Computed values

CaCuO2 (space group P4/mmm), start: r²SCAN
functional: spin-polarised G0W0@r²SCAN (with r²SCAN+U's spin-orbit coupling added)
G0W0 quasiparticle band gap including spin-orbit coupling (r2SCAN starting point): 1.68 eV
energy separation between spin-up and spin-down conduction band minima from single-shot GW on r2SCAN with SOC: 0.00 eV
position of the lowest empty d state relative to the CBM from r²SCAN-based G₀W₀ with spin-orbit coupling: 0.00 eV